When SrRhPdSb2 (P4/nmm) is calculated with DFT (r2SCAN) (remark: metallic, and in good metals electrons carry most of the heat), the P-wave velocity V_P is 3.90 km/s and the minimum lattice thermal conductivity κ_min is 0.50 W/mK.